Computed values

With DFT (r2SCAN), we obtain for largely disordered BeIr on an a-HfO$_{2}$ substrate, with 4.5 O/nm² at the interface (remark: a learned potential made the glass; this method failed its lab check) an effective work function of 4.652 eV.